| compound | symmetry | method | result |
|---|---|---|---|
| KPd5As3 | Cmcm, orthorhombic | DFT (r2SCAN) | unit cell volume 675.0 Å³; number of formula units Z 4 |
| Ga2AlAs3 | I-4m2, tetragonal | DFT (r2SCAN) | volume of the conventional unit cell (12 atoms) 273.5 Å³; volume per atom 22.79 Å³ |
| Pb2As2O5 | P21/c, monoclinic | DFT (r2SCAN) | unit cell volume 639.4 Å³; number of formula units Z 4; volume per atom 17.76 Å³ |
| CdI2-type SiS2 | P-3m1 | HSE06+D3 | cell volume V 51.51 Å³; number of formula units Z 1 |
| La4In3Ga | R-3m, rhombohedral | DFT (PBEsol) | volume of the conventional unit cell (hexagonal axes) 685.1 Å³; number of atoms in the cell 24; volume per atom 28.55 Å³ |
| LiInSb | P-3m1, trigonal | DFT (PBEsol) | unit-cell volume 162.5 Å³; number of formula units Z 2 |
| cubic perovskite CsGeI3 | - | CHGNet 0.3.0 (machine-learned potential) | unit cell volume 217.9 Å³; number of formula units Z 1 |
| Hg4BeSe2Te3 | R3m, rhombohedral | DFT (r2SCAN) | volume of the conventional unit cell (hexagonal axes, 30 atoms) 921.1 Å³; volume per atom 30.70 Å³ |